First-principles data

V3N2 [R-3c] by anisotropic Eliashberg theory in r2SCAN => superconducting temperature by anisotropic Eliashberg theory in r2SCAN 10.2 K
HfZrO [P21/c] by anisotropic Eliashberg theory in r2SCAN => superconducting temperature by anisotropic Eliashberg theory in r2SCAN 0.0 K
MgZnGa$_2$ [P4/mmm] by anisotropic Eliashberg theory in r2SCAN => superconducting temperature by anisotropic Eliashberg theory in r2SCAN 3.4 K